{"compound": "B8 magnesium telluride", "method": "WC", "calculated max. energy gap near E_F [eV]": 0.868, "calculated E_LUMO − E_HOMO [eV]": 0.868, "expt.": "MgTe (phase not stated): band gap = 3.49 eV"}